Simulation summary

| Compound | Space group | Theory | Result |
|---|---|---|---|
| SrHg₂ intermetallic | P6/mmm | r²SCAN | electronic density of states at the Fermi level N(EF) 0.54 per eV per atom |
| Co₄Ga₃Sn intermetallic | R3̄m | r²SCAN | Co 3d PDOS at EF (states/eV/Co atom) 0.38; Ga 4s PDOS at EF (states/eV/Ga atom) 0.015; Ga 4p PDOS at EF (states/eV/Ga atom) 0.11; Sn 5s PDOS at EF (states/eV/Sn atom) 0.015; Sn 5p PDOS at EF (states/eV/Sn atom) 0.14 |